{"formula": "CuAl2O4", "sg": "#8", "xc": "r²SCAN", "calculated band gap of the insulating spin channel [eV]": 3.74}
{"formula": "CsCuPuCl6", "sg": "#5", "xc": "r²SCAN+rVV10", "calculated band gap of the insulating spin channel [eV]": 3.04}
{"formula": "AlCrSnO6", "sg": "#102", "xc": "r²SCAN+U", "calculated band gap of the insulating spin channel [eV]": 1.77}